At the r2SCAN+U level, Cs2MnF6 (Fm-3m) shows a minimum manganese–fluorine bond distance d_min of 1.82 Å and a minimum cesium–fluorine bond distance d_min of 3.19 Å.

At the DFT (r2SCAN) level, GaCu2PrSr2O7 (Ima2) shows a minimum gallium–oxygen bond distance d_min of 1.83 Å, a minimum copper–oxygen bond distance d_min of 1.94 Å, a minimum strontium–oxygen bond distance d_min of 2.47 Å and a minimum praseodymium–oxygen bond distance d_min of 2.48 Å.

At the DFT (r2SCAN) level, Zr2N (P4_2/mnm) shows a minimum zirconium–nitrogen bond distance d_min of 2.27 Å.

At the DFT (r2SCAN) level, AlGaCu4La2 (P-3m1) shows a minimum copper–aluminum bond distance d_min of 2.49 Å, a minimum copper–gallium bond distance d_min of 2.49 Å and a minimum lanthanum–copper bond distance d_min of 2.98 Å.

According to DFT (r2SCAN), PtZr2Hf (Imm2) has a minimum hafnium–platinum bond distance d_min of 2.87 Å and a minimum zirconium–platinum bond distance d_min of 2.92 Å.

According to r2SCAN+U, Mn2ZnF6 (P4_2/mnm) has a minimum zinc–fluorine bond distance d_min of 2.03 Å and a minimum manganese–fluorine bond distance d_min of 2.10 Å.

According to DFT (r2SCAN), W5N6 (P6_3/mcm) has a minimum tungsten–nitrogen bond distance d_min of 2.10 Å.

At the DFT (r2SCAN) level, InRhSc (Cmcm) shows a minimum scandium–rhodium bond distance d_min of 2.71 Å and a minimum rhodium–indium bond distance d_min of 2.75 Å.

According to r2SCAN+U, CoMn7P12O48 (P1) has a minimum phosphorus–oxygen bond distance d_min of 1.51 Å, a minimum manganese–oxygen bond distance d_min of 1.85 Å and a minimum cobalt–oxygen bond distance d_min of 1.86 Å.

According to r2SCAN+rVV10, CdCuCs2Br5 (Cmc2_1) has a minimum copper–bromine bond distance d_min of 2.37 Å, a minimum cadmium–bromine bond distance d_min of 2.66 Å and a minimum cesium–bromine bond distance d_min of 3.49 Å.

At the DFT (r2SCAN) level, Sc2RuBi (P4/mmm) shows a minimum scandium–ruthenium bond distance d_min of 2.77 Å and a dNN(Bi–Bi) of 3.27 Å.

According to r2SCAN+rVV10, HfEr2Rb2Te6 (C2/m) has a minimum hafnium–tellurium bond distance d_min of 2.91 Å, a minimum erbium–tellurium bond distance d_min of 3.04 Å and a minimum rubidium–tellurium bond distance d_min of 3.59 Å.

At the DFT (r2SCAN) level, CuPtMg2 (I-4m2) shows a minimum magnesium–copper bond distance d_min of 2.72 Å and a minimum magnesium–platinum bond distance d_min of 2.72 Å.

According to r2SCAN+rVV10, Sc2RbCl6 (C2/m) has a minimum scandium–chlorine bond distance d_min of 2.51 Å and a minimum rubidium–chlorine bond distance d_min of 3.22 Å.

At the DFT (r2SCAN) level, CeNaCsF6 (P-31c) shows a minimum cerium–fluorine bond distance d_min of 2.17 Å, a minimum sodium–fluorine bond distance d_min of 2.31 Å and a minimum cesium–fluorine bond distance d_min of 3.03 Å.

According to DFT (r2SCAN), Fr2S2O6 (P63mc) has a minimum sulfur–oxygen bond distance d_min of 1.46 Å and a minimum francium–oxygen bond distance d_min of 3.25 Å.

According to r2SCAN+U, spinel cobalt ferrite (Fd-3m) has a minimum cobalt–oxygen bond distance d_min of 1.97 Å and a minimum iron–oxygen bond distance d_min of 2.03 Å.

According to DFT (r2SCAN), ReV4 (R-3m) has a dNN(V–V) of 2.55 Å and a minimum vanadium–rhenium bond distance d_min of 2.58 Å.

According to DFT (r2SCAN), GaPtTi (P6_3/mmc) has a minimum platinum–gallium bond distance d_min of 2.52 Å and a dNN(Ti–Ti) of 2.77 Å.

At the DFT (r2SCAN) level, PbPrO2Cl (P21/m) shows a minimum lead–oxygen bond distance d_min of 2.33 Å, a minimum praseodymium–oxygen bond distance d_min of 2.33 Å and a minimum praseodymium–chlorine bond distance d_min of 2.95 Å.

According to DFT (r2SCAN), Zn3Mg3Y2 (R3m) has a minimum magnesium–zinc bond distance d_min of 2.86 Å, a minimum yttrium–zinc bond distance d_min of 2.87 Å and a dNN(Mg–Mg) of 3.01 Å.

According to r2SCAN+U, SrNi2(AsO4)2·2H2O (C2/m) has a minimum hydrogen–oxygen bond distance d_min of 0.97 Å, a minimum arsenic–oxygen bond distance d_min of 1.67 Å, a minimum nickel–oxygen bond distance d_min of 2.05 Å and a minimum strontium–oxygen bond distance d_min of 2.59 Å.

According to r2SCAN+rVV10, SnPtS4 (P2/m) has a minimum platinum–sulfur bond distance d_min of 2.40 Å and a minimum tin–sulfur bond distance d_min of 2.54 Å.

According to r2SCAN+rVV10, In4YBr7 (C2/m) has a minimum yttrium–bromine bond distance d_min of 2.75 Å and a minimum indium–bromine bond distance d_min of 2.88 Å.